Simulation summary

Q: What does r²SCAN give for RhPd₂Sn₂ (space group No. 36)?
A: The conventional cell volume is 344.2 Å³ and the number of atoms in the cell is 20.

Task: estimate the rVV10 result for indium monosulfide (space group No. 12).
Answer: conventional cell volume 219.6 Å³ and number of formula units Z 4

Task: estimate the PBEsol result for Cd₅PbS₃Se₃ (space group No. 156).
Answer: unit cell volume (Z = 1) 335.9 Å³

Task: estimate the r²SCAN result for MgRu₄Al₇ (space group No. 5).
Answer: volume of the unit cell 336.2 Å³, number of atoms in the cell 24 and volume per atom 14.01 Å³